Task: estimate the r2SCAN meta-GGA result for tetragonal Be₂TeSe (space group P-4m2, No. 115).
Answer: formation energy from the elements -0.66 eV/atom

Task: estimate the AM05 result for orthorhombic Cs₄CuAu₂Ag (space group Pmm2, No. 25).
Answer: formation energy from the elements -0.01 eV/atom

Task: estimate the r2SCAN meta-GGA result for Ra3Y4O9 (space group R32).
Answer: formation energy from the elements -3.40 eV/atom

Q: What does r2SCAN meta-GGA give for trigonal Zr₆CO₂ (space group P-31m, No. 162)?
A: The formation energy from the elements is -1.52 eV/atom.

Task: estimate the r2SCAN meta-GGA result for rhombohedral YRhF₆ (space group R-3, No. 148).
Answer: formation energy from the elements -3.09 eV/atom

Q: What does r2SCAN meta-GGA give for monoclinic Ca₂Ti₂O₅Se₂ (space group C2/m, No. 12)?
A: The formation energy from the elements is -2.80 eV/atom.

Q: What does HSE06 hybrid DFT give for orthorhombic Co₃Cu₅ (space group Pmm2, No. 25)?
A: The formation energy from the elements is 0.01 eV/atom.

Task: estimate the r2SCAN meta-GGA result for tetragonal La₂PdGa₈ (space group P4/mmm, No. 123).
Answer: formation energy from the elements -0.50 eV/atom

Q: What does r2SCAN meta-GGA give for monoclinic CaPtGaSn (space group C2/m, No. 12)?
A: The formation energy from the elements is -0.82 eV/atom.

Task: estimate the vdW-DF2 result for A15 V₃Ge (space group Pm-3n, No. 223).
Answer: formation energy from the elements -0.15 eV/atom
In the lab, V3Ge (Pm-3n) shows a formation enthalpy of -141.2 kJ/mol (cubic, 298 K).

Task: estimate the r2SCAN meta-GGA result for trigonal Gd₂YN₃ (space group P-3m1, No. 164).
Answer: formation energy from the elements -1.84 eV/atom

Q: What does r2SCAN+rVV10 give for hexagonal PmCl₃ (space group P6₃/mmc, No. 194)?
A: The formation energy from the elements is -2.56 eV/atom.

Task: estimate the r2SCAN meta-GGA result for alpha-Hf₂O(PO₄)₂.
Answer: formation energy from the elements -3.12 eV/atom

Task: estimate the vdW-DF result for monoclinic Zn₃CdSe₄ (space group Cm, No. 8) (remark: doubtful: it includes the strain energy of another functional's geometry).
Answer: formation energy from the elements -0.71 eV/atom

Task: estimate the r2SCAN meta-GGA result for tetragonal YbAuGaAl₂ (space group I4mm, No. 107).
Answer: formation energy from the elements -0.65 eV/atom

Q: What does PET-OMAD-S (machine-learned potential) give for orthorhombic CaZrSe₃ (space group Pnma, No. 62)?
A: The formation energy from the elements is -1.57 eV/atom.